Calculations on PZr₂ (P4/nmm) with MACE-MPA-0 (machine-learned potential) yield a unit-cell volume (6 atoms) of 108.4 Å³ and a volume per atom of 18.07 Å³.
Calculations on Ge₅Si₄Sn (Cm) with PET-OMAD-S (machine-learned potential) yield a unit-cell volume of 449.3 Å³ and a number of formula units Z of 2.